Y2HfIr4Ge3 (P-4m2)
functional: r2SCAN
cell volume (Z = 1): 184.1 Å³
volume per atom: 18.41 Å³

Co5AuS8 (F-43m)
functional: r2SCAN
volume of the unit cell (56 atoms): 873.6 Å³